Within r2SCAN meta-GGA, the 193Ir Mössbauer effect in Ca2In3Ir2Mg (space group #8) is found to have a mean isomer shift δ with respect to metallic iridium of 0.54 mm/s.